DFT results

crystal	space group	method	result
Pt₂ZrO₆	P4₂/mnm, tetragonal	r2SCAN meta-GGA	magnetic moment per atom 0.00 μ_B/atom
Cs₂AgTaSe₄	Fddd, orthorhombic	r2SCAN+rVV10	distance to the convex hull 0.0 meV per atom; cohesive energy Ec 4.11 eV/atom; mass per unit volume 5.23 g/cc; energy of formation including the spin-orbit interaction -1.126 eV/atom
Fe2Al	I41/amd	r2SCAN meta-GGA	fractional change in magnetic moment per fractional change in volume 0.74; bulk modulus 147 GPa
CGe₂Si₅	I4̄2m, tetragonal	HSE06 hybrid DFT	min. optical phonon freq. at Γ (imag. as negative) 155.4 cm-1